Simulation summary

r2SCAN+rVV10 predicts that B3O6Sb (C2) has a volume of the unit cell of 213.6 Å³ and a number of formula units Z of 2.
SG4 predicts that N2SZr2 (I4/mmm) has a volume of the unit cell (Z = 2) of 202.1 Å³ and a volume per atom of 20.21 Å³.
PBEsol predicts that antifluorite Mg2Ge (Fm-3m) has a volume of the unit cell of 257.5 Å³ and a number of atoms in the cell of 12.
PET-OMat-S (machine-learned potential) predicts that CoGe2Pt3Si2 (Pm) has a volume of the unit cell (Z = 1) of 121.1 Å³.
HSEsol predicts that GaMgTi (P6_3/mmc) has a volume of the unit cell of 99.11 Å³ and a number of atoms in the cell of 6.
PBEsol predicts that LaPd6Bi (P4/mmm) has a volume of the unit cell (Z = 1) of 138.8 Å³.
r²SCAN predicts that Ag3Rh (P-6m2) has a volume of the unit cell (Z = 1) of 65.03 Å³.
PBEsol predicts that Ca2SrZn (P4mm) has a volume of the unit cell of 136.5 Å³, a number of formula units Z of 1 and a volume per atom of 34.12 Å³.
PBEsol gives Al3CoNi2 (P-3m1) a volume of the unit cell of 69.55 Å³ and a number of formula units Z of 1.
r²SCAN predicts that B2Cd2O5 (P-1) has a volume of the unit cell of 210.8 Å³ and a number of atoms in the cell of 18.
PBEsol predicts that MgSe4Zn3 (Pm-3m) has a volume of the unit cell of 149.9 Å³ and a number of atoms in the cell of 8.
r²SCAN gives Ge3In6Ir5La7 (P-6) a volume of the unit cell of 510.1 Å³ and a number of atoms in the cell of 21.
r2SCAN+U+rVV10 gives Cl8NaNi2Rb (R-3) a volume of the unit cell (hexagonal axes, 36 atoms) of 931.0 Å³.
PBEsol gives Ag4CuNi4 (C2/m) a volume of the unit cell (18 atoms) of 239.1 Å³.
SevenNet-l3i5 (machine-learned potential) predicts that Ba3Bi2Li2NaSb (Amm2) has a volume of the unit cell (18 atoms) of 628.9 Å³.
PBE+D3 gives AlB2-type B2Lu (P6/mmm) a volume of the unit cell (3 atoms) of 32.61 Å³.